Formula; Method; Remark; Result
GaSb–InAs₀.₆₈₇₅Sb₀.₃₁₂₅ heterointerface grown on GaSb(001); HSE06 + SOC; a layer has next to no gap; "valence band offset Ev(GaSb) − Ev(InAs₀.₆₈₇₅Sb₀.₃₁₂₅) 0.214 eV; calculated band gap of GaSb 0.589 eV"
PbTiO₃–SrSnO₃ heterointerface grown on SrSnO₃(001); a dielectric-dependent hybrid + SOC; -; "valence band offset Ev(PbTiO₃) − Ev(SrSnO₃) 1.813 eV; calculated band gap of PbTiO₃ 2.291 eV; calculated band gap of SrSnO₃ 4.281 eV"
Sr₀.₅Ca₀.₅Zr₀.₇₅Hf₀.₂₅O₃–PbTiO₃ heterointerface grown on YSc₀.₂₅In₀.₇₅O₃(001); a dielectric-dependent hybrid + SOC; -; "valence band offset Ev(Sr₀.₅Ca₀.₅Zr₀.₇₅Hf₀.₂₅O₃) − Ev(PbTiO₃) -1.58 eV; calculated band gap of Sr₀.₅Ca₀.₅Zr₀.₇₅Hf₀.₂₅O₃ 6.06 eV; calculated band gap of PbTiO₃ 2.36 eV"
In0.3125Ga0.6875As0.3125Sb0.6875/Al0.1875Ga0.8125As0.0625Sb0.9375 on AlSb(001); HSE06 + SOC; -; "valence band offset Ev(In₀.₃₁₂₅Ga₀.₆₈₇₅As₀.₃₁₂₅Sb₀.₆₈₇₅) − Ev(Al₀.₁₈₇₅Ga₀.₈₁₂₅As₀.₀₆₂₅Sb₀.₉₃₇₅) -0.004 eV; calculated band gap of Al₀.₁₈₇₅Ga₀.₈₁₂₅As₀.₀₆₂₅Sb₀.₉₃₇₅ 0.623 eV"
NaTaO3/NaNbO3 on NaTaO3(001); a dielectric-dependent hybrid + SOC; -; "valence band offset Ev(NaTaO₃) − Ev(NaNbO₃) -0.201 eV; calculated band gap of NaTaO₃ 4.481 eV; calculated band gap of NaNbO₃ 3.532 eV"
GaN/In0.0625Al0.5Ga0.4375N on GaN(0001); HSE06 + SOC; this method failed a lab check: barrier for holes; valence band offset Ev(GaN) − Ev(In₀.₀₆₂₅Al₀.₅Ga₀.₄₃₇₅N) 0.220 eV
β-Al₀.₅Ga₁.₅O₃–β-AlIn₀.₅Ga₀.₅O₃ heterointerface grown on β-Ga₂O₃(001); a dielectric-dependent hybrid + SOC; this method failed a lab check: barrier for holes; valence band offset Ev(β-Al₀.₅Ga₁.₅O₃) − Ev(β-AlIn₀.₅Ga₀.₅O₃) -0.0376 eV